First-principles data

According to r2SCAN linear response, mean field, BaCrTe2 [Cmcm] (transition: Néel) has a mean-field T_N from linear-response exchange constants of 504 K.
According to r2SCAN linear response, mean field, NdCrS3 [Pnma] has a mean-field T_N from linear-response exchange constants of 230 K.